{"compound": "GaAlAs2", "space_group": "P-4m2", "method": "DFT-LDA", "volume of the unit cell [Å³]": 178.1, "number of formula units Z": 2}
{"compound": "tetragonal Co2Pd2Fe", "space_group": "#107", "method": "PET-OMat-S (machine-learned potential)", "volume of the unit cell [Å³]": 129.6, "number of formula units Z": 2}
{"compound": "trigonal In3AlN3P", "space_group": "#156", "method": "DFT (PBEsol)", "volume of the unit cell (8 atoms) [Å³]": 129.8, "volume per atom [Å³]": 16.22}
{"compound": "MgAgCuIn", "space_group": "F-43m", "method": "DFT (PBEsol)", "volume of the unit cell (Z = 4) [Å³]": 271.2}
{"compound": "triclinic K4H4TeS3", "space_group": "#1", "method": "DFT (PBEsol)", "volume of the unit cell (12 atoms) [Å³]": 268.5, "volume per atom [Å³]": 22.37}
{"compound": "cubic NbC", "method": "DFT (PBE)", "volume of the unit cell [Å³]": 90.98, "number of formula units Z": 4}
{"compound": "triclinic LaIn2AuO6", "space_group": "#2", "method": "HSE06 hybrid DFT", "volume of the unit cell (10 atoms) [Å³]": 137.8}
{"compound": "tetragonal NbIr", "space_group": "#123", "method": "r2SCAN meta-GGA", "volume of the unit cell (Z = 1) [Å³]": 31.72}